Simulation summary

Calculations on aluminum-vacancy-assisted migration of aluminum-site zinc in corundum Al2O3 (charge state -4) with RPA+ on HSE06's orbitals (remark: The guest and the vacancy have formal charges of one sign, so they may repel, and be kept together only by the definition; this method missed its lab check) yield a migration barrier (along [1 2 -1]) of 2.51 eV. With RPA+ on r²SCAN's orbitals, we obtain for Be migration by the interstitial mechanism in HfO2 (polar orthorhombic, charge +2) (remark: this method missed its lab check) a migration barrier (along [0 0 1]) of 0.87 eV.